Simulation summary

We ran r2SCAN on Mg3CoPd2Sn3 (P-62m) and found that its occupation n_5p per Sn atom is 3.2 and its centroid of the occupied Sn 5p PDOS (EF = 0) is -3.43 eV. When BaAgAuGeSe4 (C2) is calculated with r2SCAN+rVV10, the occupation n_4d per Ag atom is 9.8, the barycentre of the filled part of the Ag 4d band referenced to the valence band edge Ev is -4.38 eV, the occupation n_5p per Ba atom is 6.0, the barycentre of the filled part of the Ba 5p band referenced to the valence band edge Ev is -13.88 eV, the occupation n_5d per Au atom is 9.6 and the barycentre of the filled part of the Au 5d band referenced to the valence band edge Ev is -4.10 eV. When TaFeZn (R-3m) is calculated with r2SCAN, the occupation n_5d per Ta atom is 4.3, the centroid of the occupied Ta 5d PDOS (EF = 0) is -2.14 eV, the occupation n_3d per Fe atom is 6.8, the centroid of the occupied Fe 3d PDOS (EF = 0) is -2.62 eV, the occupation n_3d per Zn atom is 9.9 and the centroid of the occupied Zn 3d PDOS (EF = 0) is -7.54 eV. We ran r2SCAN on Sr2GaGe (P21/m) and found that its occupation n_4p per Ge atom is 3.6 and its centroid of the occupied Ge 4p PDOS (EF = 0) is -1.70 eV. We ran r2SCAN on Li2ScSbO (P4/mmm) and found that its occupation n_3d per Sc atom is 1.7, its centroid of the occupied Sc 3d PDOS (EF = 0) is -3.17 eV, its occupation n_5s per Sb atom is 1.6, its centroid of the occupied Sb 5s PDOS (EF = 0) is -9.41 eV, its occupation n_5p per Sb atom is 4.3 and its centroid of the occupied Sb 5p PDOS (EF = 0) is -2.34 eV. We ran r2SCAN on CeEuCoH6 (F-43m) and found that its occupation n_5d per Ce atom is 1.9, its barycentre of the filled part of the Ce 5d band referenced to the valence band edge Ev is -4.23 eV, its occupation n_4f per Ce atom is 1.2, its barycentre of the filled part of the Ce 4f band referenced to the valence band edge Ev is -0.75 eV, its occupation n_5d per Eu atom is 1.6 and its barycentre of the filled part of the Eu 5d band referenced to the valence band edge Ev is -4.49 eV. We ran r2SCAN on TiPd4Pt (Cmmm) and found that its occupation n_3d per Ti atom is 2.6, its centroid of the occupied Ti 3d PDOS (EF = 0) is -2.85 eV, its occupation n_4d per Pd atom is 9.3, its centroid of the occupied Pd 4d PDOS (EF = 0) is -2.96 eV, its occupation n_5d per Pt atom is 9.0 and its centroid of the occupied Pt 5d PDOS (EF = 0) is -3.59 eV. We ran r2SCAN on La2MgAl3 (P63/mmc) and found that its occupation n_5d per La atom is 2.5, its centroid of the occupied La 5d PDOS (EF = 0) is -1.84 eV, its occupation n_4f per La atom is 0.1, its centroid of the occupied La 4f PDOS (EF = 0) is -1.24 eV, its occupation n_3p per Al atom is 2.3 and its centroid of the occupied Al 3p PDOS (EF = 0) is -2.34 eV. When LaCu2In (Fm-3m) is calculated with r2SCAN, the occupation n_5s per In atom is 1.2, the centroid of the occupied In 5s PDOS (EF = 0) is -5.56 eV, the occupation n_5p per In atom is 2.4 and the centroid of the occupied In 5p PDOS (EF = 0) is -2.14 eV. We ran r2SCAN+rVV10 on C12H10BrCuN6 (P-1) and found that its occupation n_3d per Cu atom is 9.7, its barycentre of the filled part of the Cu 3d band referenced to the valence band edge Ev is -0.86 eV, its occupation n_2p per C atom is 2.4, its barycentre of the filled part of the C 2p band referenced to the valence band edge Ev is -6.33 eV, its occupation n_2p per N atom is 3.2 and its barycentre of the filled part of the N 2p band referenced to the valence band edge Ev is -6.06 eV. We ran r2SCAN+rVV10 on BaAsN (P-6m2) and found that its occupation n_5p per Ba atom is 6.0, its barycentre of the filled part of the Ba 5p band referenced to the valence band edge Ev is -13.72 eV, its occupation n_4s per As atom is 1.8, its barycentre of the filled part of the As 4s band referenced to the valence band edge Ev is -10.00 eV, its occupation n_4p per As atom is 4.1 and its barycentre of the filled part of the As 4p band referenced to the valence band edge Ev is -1.95 eV. We ran r2SCAN on PtAg8Au2 (Immm) and found that its occupation n_5d per Pt atom is 9.4, its centroid of the occupied Pt 5d PDOS (EF = 0) is -2.20 eV, its occupation n_4d per Ag atom is 9.9, its centroid of the occupied Ag 4d PDOS (EF = 0) is -4.49 eV, its occupation n_5d per Au atom is 9.8 and its centroid of the occupied Au 5d PDOS (EF = 0) is -4.33 eV. We ran r2SCAN+rVV10 on LaSn2S4 (Cmcm) and found that its occupation n_5d per La atom is 1.7, its occupation n_4f per La atom is 0.2, its centroid of the occupied La 4f PDOS (EF = 0) is -2.35 eV, its occupation n_5s per Sn atom is 1.7, its centroid of the occupied Sn 5s PDOS (EF = 0) is -5.94 eV and its occupation n_5p per Sn atom is 1.7. We ran r2SCAN+rVV10 on MgZnTe2 (R3m) and found that its occupation n_3d per Zn atom is 10, its barycentre of the filled part of the Zn 3d band referenced to the valence band edge Ev is -6.54 eV, its occupation n_5s per Te atom is 1.9, its barycentre of the filled part of the Te 5s band referenced to the valence band edge Ev is -10.52 eV, its occupation n_5p per Te atom is 5.2 and its barycentre of the filled part of the Te 5p band referenced to the valence band edge Ev is -1.88 eV. When Cs2FeBr4 (P-1) is calculated with r2SCAN+U+rVV10, the occupation n_5p per Cs atom is 6.0, the barycentre of the filled part of the Cs 5p band referenced to the valence band edge Ev is -7.37 eV, the occupation n_3d per Fe atom is 6.2, the barycentre of the filled part of the Fe 3d band referenced to the valence band edge Ev is -3.68 eV, the occupation n_4p per Br atom is 5.7 and the barycentre of the filled part of the Br 4p band referenced to the valence band edge Ev is -1.88 eV. When TiO2 (titanium dioxide) (Pnma) is calculated with r2SCAN, the occupation n_3d per Ti atom is 2.0, the barycentre of the filled part of the Ti 3d band referenced to the valence band edge Ev is -2.73 eV, the occupation n_2p per O atom is 4.9 and the barycentre of the filled part of the O 2p band referenced to the valence band edge Ev is -1.96 eV. We ran r2SCAN on Ca3PbS4 (Pmmm) and found that its occupation n_6s per Pb atom is 1.9, its barycentre of the filled part of the Pb 6s band referenced to the valence band edge Ev is -6.84 eV, its occupation n_6p per Pb atom is 1.6, its occupation n_3p per S atom is 5.2 and its barycentre of the filled part of the S 3p band referenced to the valence band edge Ev is -2.38 eV. We ran r2SCAN on ScTi2In (Ama2) and found that its occupation n_3d per Sc atom is 1.9, its centroid of the occupied Sc 3d PDOS (EF = 0) is -1.42 eV, its occupation n_3d per Ti atom is 2.8, its centroid of the occupied Ti 3d PDOS (EF = 0) is -1.25 eV, its occupation n_5s per In atom is 1.2 and its centroid of the occupied In 5s PDOS (EF = 0) is -6.11 eV. When Tl3PaPu3Se8 (R-3m) is calculated with r2SCAN+rVV10, the occupation n_6s per Tl atom is 1.9, the barycentre of the filled part of the Tl 6s band referenced to the valence band edge Ev is -5.25 eV, the occupation n_6p per Tl atom is 0.9, the occupation n_6d per Pa atom is 2.4, the occupation n_5f per Pa atom is 1.8 and the barycentre of the filled part of the Pa 5f band referenced to the valence band edge Ev is -1.11 eV. When Ba2B2O5 (barium pyroborate) (Immm) is calculated with r2SCAN, the occupation n_5p per Ba atom is 5.9, the barycentre of the filled part of the Ba 5p band referenced to the valence band edge Ev is -11.02 eV, the occupation n_2p per B atom is 1.1, the barycentre of the filled part of the B 2p band referenced to the valence band edge Ev is -4.58 eV, the occupation n_2p per O atom is 5.1 and the barycentre of the filled part of the O 2p band referenced to the valence band edge Ev is -2.67 eV. We ran r2SCAN on LuCuW2O8 (P2/c) and found that its occupation n_5d per W atom is 3.1, its barycentre of the filled part of the W 5d band referenced to the valence band edge Ev is -6.68 eV, its occupation n_2p per O atom is 4.9 and its barycentre of the filled part of the O 2p band referenced to the valence band edge Ev is -5.20 eV. When NiAsO2 (R-3m) is calculated with r2SCAN+U, the occupation n_3d per Ni atom is 8.2, the centroid of the occupied Ni 3d PDOS (EF = 0) is -3.18 eV, the occupation n_4s per As atom is 1.5, the centroid of the occupied As 4s PDOS (EF = 0) is -9.37 eV, the occupation n_4p per As atom is 2.2 and the centroid of the occupied As 4p PDOS (EF = 0) is -4.25 eV. We ran r2SCAN on Ba2RhIrIn4 (Amm2) and found that its occupation n_5p per Ba atom is 5.9, its centroid of the occupied Ba 5p PDOS (EF = 0) is -13.64 eV, its occupation n_4d per Rh atom is 8.6, its centroid of the occupied Rh 4d PDOS (EF = 0) is -1.91 eV, its occupation n_5d per Ir atom is 8.3 and its centroid of the occupied Ir 5d PDOS (EF = 0) is -2.04 eV. We ran r2SCAN on Ho2Fe2Si2C (C2/m) and found that its occupation n_5d per Ho atom is 2.2, its occupation n_3d per Fe atom is 6.9, its centroid of the occupied Fe 3d PDOS (EF = 0) is -2.37 eV, its occupation n_3p per Si atom is 3.0, its centroid of the occupied Si 3p PDOS (EF = 0) is -3.21 eV and its occupation n_2p per C atom is 3.2. When LaRhSn2 (Cmcm) is calculated with r2SCAN, the occupation n_5d per La atom is 2.2, the centroid of the occupied La 5d PDOS (EF = 0) is -2.47 eV, the occupation n_4f per La atom is 0.2, the centroid of the occupied La 4f PDOS (EF = 0) is -1.79 eV, the occupation n_4d per Rh atom is 8.4 and the centroid of the occupied Rh 4d PDOS (EF = 0) is -2.50 eV. When Fe2CoZn (P4/mmm) is calculated with r2SCAN, the occupation n_3d per Fe atom is 6.8, the centroid of the occupied Fe 3d PDOS (EF = 0) is -2.80 eV, the occupation n_3d per Co atom is 7.8, the centroid of the occupied Co 3d PDOS (EF = 0) is -2.69 eV, the occupation n_3d per Zn atom is 9.9 and the centroid of the occupied Zn 3d PDOS (EF = 0) is -7.61 eV. When Zr3FeAl3Sn2 (P-62m) is calculated with r2SCAN, the occupation n_4d per Zr atom is 3.2, the centroid of the occupied Zr 4d PDOS (EF = 0) is -2.32 eV, the occupation n_3d per Fe atom is 6.9, the centroid of the occupied Fe 3d PDOS (EF = 0) is -2.07 eV, the occupation n_3p per Al atom is 2.2 and the centroid of the occupied Al 3p PDOS (EF = 0) is -3.88 eV. We ran r2SCAN on Sr2Pt4SnGe3 (P-4m2) and found that its occupation n_4s per Ge atom is 1.6, its centroid of the occupied Ge 4s PDOS (EF = 0) is -9.00 eV, its occupation n_4p per Ge atom is 3.0 and its centroid of the occupied Ge 4p PDOS (EF = 0) is -3.70 eV. When C6H12N10O3 (P-1) is calculated with r2SCAN+rVV10, the occupation n_2p per C atom is 2.2, the barycentre of the filled part of the C 2p band referenced to the valence band edge Ev is -6.17 eV, the occupation n_1s per H atom is 0.5, the barycentre of the filled part of the H 1s band referenced to the valence band edge Ev is -7.10 eV, the occupation n_2p per O atom is 4.8 and the barycentre of the filled part of the O 2p band referenced to the valence band edge Ev is -2.70 eV. When ScPtAu2 (I4/mmm) is calculated with r2SCAN, the occupation n_3d per Sc atom is 1.9, the centroid of the occupied Sc 3d PDOS (EF = 0) is -3.23 eV, the occupation n_5d per Pt atom is 9.1, the centroid of the occupied Pt 5d PDOS (EF = 0) is -3.31 eV, the occupation n_5d per Au atom is 9.6 and the centroid of the occupied Au 5d PDOS (EF = 0) is -5.10 eV. When AuTeBr7 (P-1) is calculated with r2SCAN+rVV10, the occupation n_5d per Au atom is 9.2, the barycentre of the filled part of the Au 5d band referenced to the valence band edge Ev is -3.90 eV, the occupation n_5s per Te atom is 1.9, the barycentre of the filled part of the Te 5s band referenced to the valence band edge Ev is -11.20 eV, the occupation n_5p per Te atom is 2.9 and the occupation n_4p per Br atom is 5.3. When Ta12V (R-3m) is calculated with r2SCAN, the occupation n_5d per Ta atom is 4.0, the centroid of the occupied Ta 5d PDOS (EF = 0) is -1.73 eV, the occupation n_3d per V atom is 3.9 and the centroid of the occupied V 3d PDOS (EF = 0) is -1.24 eV.